First-principles data

crystal; space group; case; theory; remark; result
B4 Ca1 Rh6 Y1; Pmmm; -; r2SCAN; -; density 8.38 g/cm³
melt-quenched amorphous S-Se-Ga (36 at.% Se and 20 at.% Ga, balance S); -; -; r2SCAN+rVV10; a learned potential made the glass; density 3.52 g/cm³
K2PdC2; P-3m1; -; r2SCAN+SOC; -; "undoped Seebeck coefficient (a, 900 K) -926 μV/K; undoped Seebeck coefficient (c, 900 K) 19 μV/K"
C12H12Cl4N2O2Pu; P-1; -; r2SCAN+rVV10; -; "electron density of states mass 18 m_e; effective density of conduction states at 300 K 1.8e+21 per cm³; distance to the next conduction band of its spin 0.18 eV; distance to the conduction bottom of the other spin 0.30 eV; hole mass 24 m_e; hole density of states mass 10 m_e"
Ag2GaAlO4; P-3m1; F on O's site, site 2d at 1/3 2/3 0.08, in equilibrium with the phases into which the crystal would decompose; r2SCAN with HSE06 band edges; -; "formation energy with Fermi level at valence band top (charge +1) -0.15 eV; formation energy with Fermi level at valence band top (charge 0) 2.21 eV"
C11H15Cl2NO6; P-1; -; r2SCAN+rVV10; -; distance to the next valence band 0.05 eV
Ca3 Li1 O6 Ru1; R-3c; -; r2SCAN and HSE06; -; "electronic permittivity 4.41; ionic permittivity 11.9; refractive index 2.10; birefringence 0.015; reflectance below the gap 0.126; electronic polarisability 16.7 Å³ per formula unit"
Co2 Hf1 Pd1; P4/mmm; -; r2SCAN+SOC; -; "magnetic anisotropy energy 0.82 meV per magnetic atom; magnetic hardness parameter 6.42; bound on the energy product 29 kJ/m³; spin magnetisation 0.38 T"